Within r²SCAN+rVV10, Tl5NpS4 in C2/m is found to have a Np–S nearest-neighbor distance of 2.79 angstrom and a Tl–S nearest-neighbor distance of 2.83 angstrom.

Within r2SCAN, Rh5Sn2Ge in Pbam is found to have a Rh–Ge nearest-neighbor distance of 2.49 angstrom and a Rh–Sn nearest-neighbor distance of 2.65 angstrom.

Within r2SCAN, YSc3Ru2 in P4/mmm is found to have a Sc–Ru nearest-neighbor distance of 2.71 angstrom and a dNN(Y–Y) of 3.25 angstrom.

Within r2SCAN, HfTi3In4 in Pmma is found to have a Ti–In nearest-neighbor distance of 2.94 angstrom, a dNN(Ti–Ti) of 2.95 angstrom, a Hf–Ti nearest-neighbor distance of 2.99 angstrom and a dNN(In–In) of 2.99 angstrom.

Within r²SCAN+rVV10, Y5Rh2Te2 in Cmce is found to have an Y–Rh nearest-neighbor distance of 2.87 angstrom and an Y–Te nearest-neighbor distance of 3.20 angstrom.

Sr2CaRuO6 in Fm-3m was studied in r2SCAN, where its Ru–O nearest-neighbor distance equals 1.90 angstrom, its Ca–O nearest-neighbor distance equals 2.20 angstrom and its Sr–O nearest-neighbor distance equals 2.90 angstrom.

Within r2SCAN, Ba6PtAu2In in R3 is found to have a Ba–Pt nearest-neighbor distance of 3.16 angstrom, a Ba–Au nearest-neighbor distance of 3.30 angstrom and a Ba–In nearest-neighbor distance of 3.53 angstrom.

Within r²SCAN+rVV10, CuSe2Br in P2_1/c is found to have a dNN(Se–Se) of 2.31 angstrom, a Cu–Se nearest-neighbor distance of 2.35 angstrom and a Cu–Br nearest-neighbor distance of 2.42 angstrom.

Within r2SCAN, ScZr3Sb2 in I4mm is found to have a Sc–Sb nearest-neighbor distance of 2.93 angstrom, a dNN(Zr–Zr) of 2.93 angstrom and a Zr–Sb nearest-neighbor distance of 2.95 angstrom.

Within r2SCAN, BaCaIr2N2 in P-4m2 is found to have an Ir–N nearest-neighbor distance of 1.88 angstrom, a Ca–N nearest-neighbor distance of 2.54 angstrom and a Ba–N nearest-neighbor distance of 2.92 angstrom.

Pr3AlN in Pm-3m was studied in r²SCAN+rVV10, where its Pr–N nearest-neighbor distance equals 2.51 angstrom and its Pr–Al nearest-neighbor distance equals 3.56 angstrom.

Within r2SCAN, Ta6RhSb in Pm-3 is found to have a dNN(Ta–Ta) of 2.57 angstrom, a Ta–Rh nearest-neighbor distance of 2.91 angstrom and a Ta–Sb nearest-neighbor distance of 2.92 angstrom.